Calculated properties

With r2SCAN+D3(BJ)-ATM, we obtain for orthorhombic Be2PN3 (Cmc21) (under uniaxial strain of +1.5% in the [001] direction, other dimensions fixed) a frequency of the lowest Γ-point optical mode (negative values denote imaginary frequencies) of 330.0 1/cm, a direction-averaged optical dielectric constant of 4.361 and a long-wavelength index of refraction (isotropic average) of 2.088.
Calculations on trigonal HfNb3Ga2N2 (P3m1) with SevenNet-0 (machine-learned potential) yield a frequency of the lowest Γ-point optical mode (negative values denote imaginary frequencies) of 47.74 1/cm.
Calculations on rhombohedral MgCd2Hg2Te5 (R3m) (biaxial ε_∥ = +2%, (0001) plane) with r²SCAN yield a frequency of the lowest Γ-point optical mode (negative values denote imaginary frequencies) of 16.83 1/cm.
With PET-MAD-S 1.6 (machine-learned potential), we obtain for cubic PdAl2 (Fm-3m) a frequency of the lowest Γ-point optical mode (negative values denote imaginary frequencies) of 233.1 1/cm.
Calculations on LuPO4 (P4/nbm) with PBEsol yield a frequency of the lowest Γ-point optical mode (negative values denote imaginary frequencies) of 102.2 1/cm, a direction-averaged optical dielectric constant of 3.781, a long-wavelength index of refraction (isotropic average) of 1.944 and an optical anisotropy Δn (n_e − n_o) of -0.016. As measured, LuPO4 (I41/amd) has a refractive index of 1.855 (at 589 nm, along c).
With PBEsol, we obtain for tetragonal Mg3BN3 (P4/mmm) (sheared by +3.6% between the [110] and [001] axes) a frequency of the lowest Γ-point optical mode (negative values denote imaginary frequencies) of 147.1 1/cm, an average lattice thermal conductivity at room temperature of 15.26 W/(m·K), a lattice thermal conductivity perpendicular to the c axis at room temperature of 17.39 W/(m·K), a κ_L along the c axis at room temperature of 10.99 W/(m·K) and an isotopically pure lattice thermal conductivity κ_pure at room temperature, averaged over x, y and z of 15.71 W/(m·K).
With PET-OMat-S (machine-learned potential), we obtain for Pt6Ni5Si (Cmmm) a frequency of the lowest Γ-point optical mode (negative values denote imaginary frequencies) of 67.14 1/cm.
With r²SCAN, we obtain for In3Al2P2Sb3 (R3m) a frequency of the lowest Γ-point optical mode (negative values denote imaginary frequencies) of 31.25 1/cm.